DFT-r2SCAN run on Cd3HgTe6Zn2 (P3m1) finished: wavenumber of the lowest-lying optical phonon at the Brillouin zone centre (negative if imaginary) = 18.11 1/cm, average lattice thermal conductivity at 300 K = 2.079 W/mK, κL (⊥ c, 300 K) = 2.375 W/mK, orientation-averaged phonon thermal conductivity at 300 K for isotopically pure material = 2.101 W/mK
DFT-r2SCAN run on Pt12SbY3 (P4/mmm), 121Sb Mössbauer parameters finished: Sb isomer shift relative to InSb = 0.48 mm/s
DFT-HSE06 run on BeHgS2 (11-20) (R3m), 3.7 Å film finished: nearest-neighbor distance averaged over all atoms = 2.126 angstrom, vertical distance between the film's topmost and bottommost nuclei = 2.532 angstrom, minimum nearest-neighbour distance = 2.006 angstrom
DFT-r2SCAN run on CuLa4O7 (C2/m), at 5 GPa finished: N(E) within ~0.4 eV of EF = 0.061 states/eV per atom
r²SCAN + SOC run on Ge2O7Sr2Zn (P-421m), valence-band holes (remark: The holes are so heavy that they may hop rather than move in bands, which the calculation assumes) finished: 600 K Seebeck coefficient when doped to 1e+18 carriers per cubic centimeter = 844 μV/K, 600 K Seebeck coefficient when doped to 1e+19 carriers per cubic centimeter = 646 μV/K, 600 K Seebeck coefficient when doped to 1e+20 carriers per cubic centimeter = 448 μV/K, 600 K Seebeck coefficient when doped to 1e+21 carriers per cubic centimeter = 254 μV/K
DFT-HSE06 run on AgAl2CuS3Te (Cm) finished: me* = 0.23 m_e
r²SCAN+rVV10 run on film of perovskite GdGaO3 (001) on rhombohedral Ba3As2O8 (01-12) finished: work of separation = 1.50 J/m^2, closest atomic contact across the interface = 2.30 angstrom, interfacial dipole = 1.15 eV
HSE06 + SOC run on epsilon-indium monoselenide finished: intrinsic carrier concentration at 600 K = 2e+14 cm^-3, intrinsic carrier concentration at 900 K = 1.5e+16 cm^-3
r²SCAN+rVV10 run on Ac5KS8 (I-4) finished: centroid of the occupied S 3p PDOS (E_VBM = 0) = -1.48 eV
r²SCAN+U run on Ba2NiRhO6 (Fm-3m) finished: asymptotic Curie temperature = 140 K
DFT-PBEsol run on Al5Ru6Si (Cmmm) finished: mean atomic volume = 13.0 Å³/atom
r²SCAN+U+rVV10 shifted to the HSE06 gap run on Mo3SCl7 (P3m1) finished: calculated optical absorption onset relative to Eg = 0.68 eV, direct absorption edge (α = 10 μm⁻¹) = 3.62 eV, α_direct at λ = 589 nm = 0.00 per μm, ideal solar conversion efficiency of a 0.5 micron thick PV cell without phonon-assisted absorption = 3.6 %
r²SCAN with HSE06 band edges run on Mo3Nb on a-HfO2 (remark: a learned potential made the glass; doubtful) finished: ΦBp = 4.02 eV
HSE06+D3 run on HfS8SnTi2 (P3m1), at 3 GPa finished: unit-cell parameter a = 3.479 angstrom, lattice constant c = 22.56 angstrom, ρ = 4.559 g/cm³, nearest-neighbor distance averaged over all atoms = 2.461 angstrom, minimum first-shell distance around Hf = 2.495 angstrom, d_max from Hf to its first coordination shell = 2.497 angstrom
DFT-r2SCAN run on SrCaGa2N2 (P4mm), at 300 K finished: median heat-carrier MFP = 7.0 nm, median heat-carrier speed = 2.4 km s⁻¹, median relaxation time τ of the heat carriers = 3.4 ps
HSEsol run on ferrocene (C10H10Fe) (P21/c), at 1 GPa finished: calculated Eg = 4.85 eV